{"formula": "tetragonal HLaMgSi", "sg": "P4/nmm", "xc": "r2SCAN", "occupation n_1s per H atom": 1.1, "band center ε_1s − EF of occupied H states [eV]": -4.62}